When the (110) surface of Th3Ni3Sb4 (I-43d) is calculated with r2SCAN (remark: on (110), nearest to Ni and Th), the energy barrier for NH3 dissociation from the molecularly adsorbed state (r²SCAN) is 0.82 eV and the NH3 dissociation TS energy (r2SCAN) is -0.37 eV.